Calculated properties

compound & symmetry & theory & result \\
\hline
ordered Mg0.5Zn0.5Se & I-42d & r²SCAN+rVV10 & mass of the electrons' large polaron 0.193 mₑ; mass of the holes' large polaron 1.199 mₑ; Fröhlich coupling α of the electrons 0.54; binding of the electrons' large polaron 19.5 meV; Fröhlich coupling α of the holes 1.28; binding of the holes' large polaron 46.5 meV \\
Al2C2Ca & P-3m1 & r²SCAN, with polar phonons by Feynman's polaron & mass of the electrons' large polaron 0.453 mₑ; mass of the holes' large polaron 0.887 mₑ \\